DFT results

La2Pt4As3P in P-4m2; r2SCAN; E_hull: 91 meV per atom; cohesive energy of the solid: 5.31 eV per atom; N(EF): 0.27 per eV per atom; unenhanced Sommerfeld coefficient γ: 6.3 mJ/(mol K²); density: 11.25 g cm⁻³; ΔEf with SOC: -1.031 eV per atom
Hf5CuSn3 in P6_3/mcm, hexagonal; r2SCAN; E_hull: 0.0 meV per atom; cohesive energy of the solid: 5.47 eV per atom; N(EF): 0.76 per eV per atom; unenhanced Sommerfeld coefficient γ: 16.02 mJ/(mol K²); density: 11.89 g cm⁻³; ΔEf with SOC: -0.423 eV per atom
RhAgZn4 in C2/m, monoclinic; r2SCAN; E_hull: 82 meV per atom; cohesive energy of the solid: 2.56 eV per atom; N(EF): 0.29 per eV per atom; unenhanced Sommerfeld coefficient γ: 4.02 mJ/(mol K²); density: 9.17 g cm⁻³
Cs2KF4 in I4/mmm, tetragonal; r2SCAN; E_hull: 112 meV per atom; cohesive energy of the solid: 3.24 eV per atom; N(EF): 1.17 per eV per atom; unenhanced Sommerfeld coefficient γ: 19.39 mJ/(mol K²); density: 3.65 g cm⁻³
CsRb2OsCl8 in P2/m, monoclinic; r²SCAN+rVV10; E_hull: 100 meV per atom; cohesive energy of the solid: 3.25 eV per atom; N(EF): 0.51 per eV per atom; unenhanced Sommerfeld coefficient γ: 14.4 mJ/(mol K²); density: 3.31 g cm⁻³; ΔEf with SOC: -1.461 eV per atom
RuPt3 in P4/mmm; r2SCAN; E_hull: 3 meV per atom; cohesive energy of the solid: 5.85 eV per atom; N(EF): 1.19 per eV per atom; unenhanced Sommerfeld coefficient γ: 11.16 mJ/(mol K²); density: 19.22 g cm⁻³; ΔEf with SOC: -0.011 eV per atom
Lu5Ga3 in P6_3/mcm, hexagonal; r2SCAN; E_hull: 22 meV per atom; cohesive energy of the solid: 4.32 eV per atom; N(EF): 1.10 per eV per atom; unenhanced Sommerfeld coefficient γ: 20.72 mJ/(mol K²); density: 9.44 g cm⁻³
YCo2B2 in C2/c; r2SCAN; E_hull: 77 meV per atom; cohesive energy of the solid: 5.64 eV per atom; N(EF): 0.24 per eV per atom; unenhanced Sommerfeld coefficient γ: 2.80 mJ/(mol K²); density: 6.44 g cm⁻³
LaRh2SnP in P4/nmm, tetragonal; r2SCAN; E_hull: 21 meV per atom; cohesive energy of the solid: 5.32 eV per atom; N(EF): 0.38 per eV per atom; unenhanced Sommerfeld coefficient γ: 4.45 mJ/(mol K²); density: 8.36 g cm⁻³; ΔEf with SOC: -1.030 eV per atom
BaCu2RhF8 in C2/m, monoclinic; r²SCAN+U; E_hull: 166 meV per atom; N(EF): 0.51 per eV per atom; unenhanced Sommerfeld coefficient γ: 14.5 mJ/(mol K²); density: 5.01 g cm⁻³
InAl2C in P63/mmc; r2SCAN; E_hull: 106 meV per atom; cohesive energy of the solid: 4.32 eV per atom; N(EF): 0.12 per eV per atom; unenhanced Sommerfeld coefficient γ: 1.12 mJ/(mol K²); density: 5.08 g cm⁻³
Ba3Pd7Cu2 in R-3m, rhombohedral; r2SCAN; E_hull: 0.0 meV per atom; cohesive energy of the solid: 4.07 eV per atom; N(EF): 0.18 per eV per atom; unenhanced Sommerfeld coefficient γ: 5.2 mJ/(mol K²); density: 8.97 g cm⁻³
La5Co2Ge in I4/mcm, tetragonal; r2SCAN; E_hull: 81 meV per atom; cohesive energy of the solid: 4.38 eV per atom; N(EF): 0.66 per eV per atom; unenhanced Sommerfeld coefficient γ: 12.40 mJ/(mol K²); density: 6.93 g cm⁻³
MnTaS4 in P2/m; r²SCAN+rVV10; E_hull: 27 meV per atom; cohesive energy of the solid: 5.00 eV per atom; N(EF): 0.29 per eV per atom; unenhanced Sommerfeld coefficient γ: 4.08 mJ/(mol K²); density: 5.13 g cm⁻³; ΔEf with SOC: -0.982 eV per atom
YFePdSi2 in I-4m2; r2SCAN; E_hull: 26 meV per atom; cohesive energy of the solid: 5.20 eV per atom; N(EF): 0.63 per eV per atom; unenhanced Sommerfeld coefficient γ: 7.45 mJ/(mol K²); density: 6.25 g cm⁻³
Co2ZnAl3 in P4/mmm, tetragonal; r2SCAN; E_hull: 52 meV per atom; cohesive energy of the solid: 3.96 eV per atom; N(EF): 0.22 per eV per atom; unenhanced Sommerfeld coefficient γ: 3.18 mJ/(mol K²); density: 5.84 g cm⁻³
La2PtGa3 in Fmmm; r2SCAN; E_hull: 44 meV per atom; cohesive energy of the solid: 4.60 eV per atom; N(EF): 0.83 per eV per atom; unenhanced Sommerfeld coefficient γ: 11.76 mJ/(mol K²); density: 8.04 g cm⁻³; ΔEf with SOC: -0.922 eV per atom
ScTi2ZnC in P4/mmm, tetragonal; r2SCAN; E_hull: 88 meV per atom; cohesive energy of the solid: 5.02 eV per atom; N(EF): 0.45 per eV per atom; unenhanced Sommerfeld coefficient γ: 5.25 mJ/(mol K²); density: 4.69 g cm⁻³
BaPdScSe3 in P2_1/m, monoclinic; r²SCAN+rVV10; E_hull: 59 meV per atom; cohesive energy of the solid: 4.83 eV per atom; N(EF): 0.44 per eV per atom; unenhanced Sommerfeld coefficient γ: 6.18 mJ/(mol K²); density: 5.81 g cm⁻³
Ba2Pd6SiSb in R-3m, rhombohedral; r2SCAN; E_hull: 55 meV per atom; cohesive energy of the solid: 4.28 eV per atom; N(EF): 0.42 per eV per atom; unenhanced Sommerfeld coefficient γ: 9.8 mJ/(mol K²); density: 7.73 g cm⁻³; ΔEf with SOC: -0.687 eV per atom
La2Co3 in Immm, orthorhombic; r2SCAN; E_hull: 38 meV per atom; cohesive energy of the solid: 4.43 eV per atom; N(EF): 0.57 per eV per atom; unenhanced Sommerfeld coefficient γ: 6.75 mJ/(mol K²); density: 7.60 g cm⁻³
CaCoZn2Ga in P4/mmm; r2SCAN; E_hull: 149 meV per atom; cohesive energy of the solid: 2.69 eV per atom; N(EF): 0.35 per eV per atom; unenhanced Sommerfeld coefficient γ: 4.10 mJ/(mol K²); density: 5.30 g cm⁻³
La6AsP3Se2 in C2/m; r²SCAN+rVV10; E_hull: 0.0 meV per atom; cohesive energy of the solid: 5.75 eV per atom; N(EF): 0.32 per eV per atom; unenhanced Sommerfeld coefficient γ: 9.1 mJ/(mol K²); density: 5.72 g cm⁻³
MnCu4 in I4/m, tetragonal; r2SCAN; E_hull: 0.0 meV per atom; cohesive energy of the solid: 3.80 eV per atom; N(EF): 0.31 per eV per atom; unenhanced Sommerfeld coefficient γ: 3.65 mJ/(mol K²); density: 8.53 g cm⁻³